delafossite YCuO2 [R-3m] / PBE+U / volume 15.8 Å³ per atom